Calculated properties

intermetallic Fe₆PtCo (P4/mmm, no. 123); GGA-PBEsol; unit-cell volume: 94.16 Å³; number of formula units Z: 1; volume per atom: 11.77 Å³
AgTeO₅N (Pbcn, no. 60); r²SCAN; cell volume (32 atoms): 419.5 Å³
GdAgTe₂ (gadolinium silver telluride) (P4̄2₁m, no. 113); r²SCAN; cell volume V: 244.2 Å³; number of formula units Z: 2; volume per atom: 30.52 Å³
GaAg₂BO₄ (Pmn2₁, no. 31); r²SCAN; cell volume (16 atoms): 179.8 Å³
intermetallic IrSn₂ (Fm3̄m, no. 225); vdW-DF3-opt1; volume of the unit cell (Z = 4): 258.4 Å³
Sb₃S₂ (I4/mmm, no. 139); rVV10; unit cell volume: 255.6 Å³; number of formula units Z: 2
MgMoO₄ (magnesium molybdate) (C2/c, no. 15); PET-MAD-S 1.6+D3(BJ) (machine-learned potential); unit cell volume (24 atoms): 278.0 Å³
Na5(C2)(CN)(CN2) (Imm2); r²SCAN; unit cell volume (24 atoms): 330.7 Å³; volume per atom: 13.78 Å³
VRuIr₂O₈ (vanadium ruthenium iridium oxide) (Immm, no. 71); HSE; cell volume (Z = 2): 247.2 Å³; volume per atom: 10.30 Å³
Ti₄N₃ (titanium nitride) (Cmmm, no. 65); r²SCAN; unit cell volume: 150.1 Å³; number of atoms in the cell: 14
intermetallic Li₇Pb₂ (P3̄m1, no. 164); r²SCAN; cell volume (Z = 1): 166.1 Å³
C₂H₆Zn (P2₁/c, no. 14); HSE06+D3; conventional cell volume (Z = 4): 358.1 Å³
intermetallic Ti₂Pd₃Ni₃ (P6₃/mmc, no. 194); GGA-PBE; conventional cell volume (16 atoms): 216.3 Å³
baddeleyite (zirconium oxide); PET-OMat-S (machine-learned potential); unit-cell volume: 144.5 Å³; number of formula units Z: 4; volume per atom: 12.04 Å³
MnAlH₆ (manganese aluminum hydride) (R3̄, no. 148); r²SCAN (remark: doubtful: it relaxed to a cell whose proportions differ from the given one's by over 8%); conventional cell volume (hexagonal axes, Z = 3): 226.5 Å³; volume per atom: 9.437 Å³
VNi₂Si₃ (vanadium nickel silicide) (P4̄m2, no. 115); GGA-PBEsol; cell volume: 78.83 Å³; number of atoms in the cell: 6
V₅ZrCN₅ (P3m1, no. 156); r²SCAN; unit cell volume (Z = 1): 110.1 Å³; volume per atom: 9.175 Å³
intermetallic Sc₃AuAl₂ (P4/mmm, no. 123); PET-OMat-S (machine-learned potential); unit cell volume: 117.2 Å³; number of atoms in the cell: 6
Na₂MnSnI₆ (sodium manganese tin iodide) (R3, no. 146); r²SCAN; cell volume (hexagonal axes, Z = 3): 1121 Å³
B3 magnesium sulphide; r²SCAN; volume of the conventional unit cell: 181.5 Å³; number of formula units Z: 4; volume per atom: 22.69 Å³
SrBrCl (F4̄3m, no. 216); PET-OMAD-S (machine-learned potential); unit cell volume (Z = 4): 360.1 Å³
Mg₁₉CoO₂₀ (magnesium cobalt oxide) (P4/mmm, no. 123); r²SCAN+U; volume of the unit cell: 372.4 Å³; number of formula units Z: 1
GeSe₂ (germanium(IV) selenide) (R3̄m, no. 166); r²SCAN+D3(BJ); cell volume V (hexagonal axes): 209.7 Å³; number of formula units Z: 3
GaAlPSb (Pmm2); SevenNet-0 (machine-learned potential); unit-cell volume: 99.46 Å³; number of formula units Z: 1
In₃AlAs₄ (indium aluminum arsenide) (Pmm2, no. 25); HSE; unit cell volume: 215.0 Å³; number of formula units Z: 1
intermetallic MoAl₅ (Amm2, no. 38); HSE; unit-cell volume: 185.6 Å³; number of formula units Z: 2
Mo4Fe2B (Fd-3m); GGA-PBE; cell volume V: 1488 Å³; number of formula units Z: 16; volume per atom: 13.29 Å³
SrMgAu2Si2 (P-3m1); HSEsol; volume of the conventional unit cell: 118.5 Å³; number of atoms in the cell: 6; volume per atom: 19.75 Å³
GaSb3STe5 (R3m); r²SCAN+rVV10; conventional cell volume (hexagonal axes, Z = 3): 891.6 Å³
Pt (Fm-3m); SevenNet-0 (machine-learned potential); unit cell volume (4 atoms): 63.00 Å³
CaSrNCl (R3̄m, no. 166); GGA-PBEsol; cell volume V (hexagonal axes, 24 atoms): 488.1 Å³; volume per atom: 20.34 Å³
intermetallic TaNbW₄Mo₂ (P4̄m2, no. 115); PET-MAD-S 1.6 (machine-learned potential); volume of the unit cell: 130.9 Å³; number of formula units Z: 1